Simulation summary

According to PET-OMAD-S (machine-learned potential), orthorhombic CaI2 (calcium iodide) in Pnnm has a conventional cell volume (Z = 2) of 238.0 Å³ and a volume per atom of 39.66 Å³.
According to r²SCAN+D3(BJ), orthorhombic Ta2O5 (tantalum pentoxide) in Cmmm has a cell volume (Z = 2) of 192.2 Å³.
According to r²SCAN, triclinic ErCuW2O8 (erbium copper tungsten oxide) in P-1 has a volume of the unit cell (12 atoms) of 151.8 Å³.
According to PBEsol, monoclinic Al6AsP5 in Cm has a unit cell volume (24 atoms) of 500.5 Å³.
At the BEEF-vdW level, monoclinic Ni5Ge (nickel germanide) in C2/m shows a cell volume V (Z = 2) of 136.7 Å³.
According to LDA, tetragonal Zn5TeSe4 in I-4 has a cell volume of 451.2 Å³, a number of formula units Z of 2 and a volume per atom of 22.56 Å³.
At the HSE06 level, tetragonal SnGeTe in P4/nmm shows a cell volume V of 159.9 Å³ and a number of atoms in the cell of 6.
According to r²SCAN, cubic Lu2Sn2O7 (lutetium stannate) in Fd-3m has a cell volume (Z = 8) of 1092 Å³ and a volume per atom of 12.41 Å³.
At the MACE-MPA-0 (machine-learned potential) level, tetragonal YSc2AlN4 (yttrium scandium aluminum nitride) in P4/mmm shows a unit cell volume (Z = 1) of 95.31 Å³.
At the SevenNet-0 (machine-learned potential) level, hexagonal TiO2 (titanium dioxide) in P6222 shows a unit cell volume (Z = 3) of 181.3 Å³.
According to rev-vdW-DF2, L10 AuCu in P4/mmm has a unit-cell volume of 29.34 Å³ and a number of formula units Z of 1.
At the rVV10 level, SnSb2Se2Te2 in Cm shows a cell volume of 438.0 Å³ and a number of atoms in the cell of 14.